According to r²SCAN0+SOC, CsBaN3O6 [R3] (same cell size and shape as CsCaN3O6) has a calculated Eg^dir of 5.240 eV.